Computed values

compound & symmetry & theory & V/N [Å³ per atom] \\
\hline
Ba$_2$HOBr & Cmme, #67 & r2SCAN+rVV10 & 26 \\
Mn$_3$Co$_4$Pt$_3$ & P3m1, #156 & MACE-MPA-0 (machine-learned potential) & 13 \\
Sc2Mg & I4/mmm & r2SCAN & 24 \\
WPt$_2$ & Cmcm, #63 & r2SCAN & 15 \\